Simulation summary

At the r2SCAN with hybrid band edges level, amorphous Ge0.5Nb0.5O1.37N0.59 on 4H-SiC (remark: a learned potential made the glass) shows a hole barrier height of 0.950 eV.

According to r2SCAN with HSE06 band edges, largely disordered BaIr on amorphous HfO2 with 4.5 O/nm² between them (remark: a learned potential made the glass; doubtful) has a p-type Schottky barrier of 4.551 eV.